First-principles data

[r²SCAN+U shifted to the HSE06 gap] SrCo(CO3)2 (P-1): refractive index along c* at a wavelength of 589 nm = 1.58, index of refraction at 589 nm along a principal axis tilted 6° from b = 1.77, refractive index n at 23° from [100] (λ = 589 nm) = 1.77
[r²SCAN+rVV10 shifted to the HSE06 gap] C6H8N4S (C2/c, no. 15): refractive index n at 43° from [100] (λ = 589 nm) = 1.61, refractive index (589 nm, 11° from c) = 2.02, refractive index n_b at 589 nm = 2.19
[r²SCAN+U shifted to the HSE06 gap] InAlCr2O6 (R3, no. 146): n_o(589 nm) = 2.10, refractive index along the c axis at 589 nm = 2.09
[r²SCAN+rVV10 shifted to the HSE06 gap] RbTcO2F4 (P-421m): n_o(589 nm) = 1.72, refractive index along the c axis at 589 nm = 1.70
[r²SCAN+rVV10 shifted to the HSE06 gap] K2MgHfTe4 (P2/m): refractive index n for 589 nm light polarised almost normal to the a–b plane = 2.91, refractive index n_b at 589 nm = 3.46, refractive index n at 3° from [100] (λ = 589 nm) = 3.84
[r²SCAN shifted to the HSE06 gap] Li3InAs2 (Ibam, no. 72): a-axis refractive index at 589 nm = 3.86, refractive index n_b at 589 nm = 3.57, refractive index along the c axis at 589 nm = 4.35
[r²SCAN shifted to the HSE06 gap] Fr2PaF6 (P-3m1, no. 164): n_o(589 nm) = 1.58, refractive index along the c axis at 589 nm = 1.56
[r²SCAN+rVV10 shifted to the HSE06 gap] CaAgCl3 (C2/m, no. 12): refractive index along c* at a wavelength of 589 nm = 1.78, a-axis refractive index at 589 nm = 1.81, refractive index n_b at 589 nm = 1.81
[r²SCAN+rVV10 shifted to the HSE06 gap] FrLi2Bi (Pmmn): a-axis refractive index at 589 nm = 3.49, refractive index n_b at 589 nm = 3.22, refractive index along the c axis at 589 nm = 2.95
[r²SCAN+rVV10 shifted to the HSE06 gap] Zr3TeI7 (P3m1, no. 156): n_o(589 nm) = 3.12, refractive index along the c axis at 589 nm = 2.15